Calculated properties

* crystalline Ti3TaC4 on amorphous HfO2 with 2 O/nm² between them: r2SCAN with HSE06 band edges (remark: a learned potential made the glass; doubtful) φ_Bp 4.393 eV
* largely disordered Ba on amorphous ZrO2 with 7 O/nm² between them: r2SCAN with HSE06 band edges (remark: a learned potential made the glass; doubtful) φ_Bp 4.425 eV